1. tetragonal Co3PtAl4 in P4/mmm: DFT-r2SCAN N(EF) 0.22 per eV per atom